Computed values

## FePdSbO6 (P-31c)
r²SCAN+U results
sizes of spin moments (with spin-orbit coupling, Fe): 4.05 μB

## CrPt₆Cu (No. 225)
r2SCAN results
sizes of spin moments (with spin-orbit coupling, Cr): 3.12 μB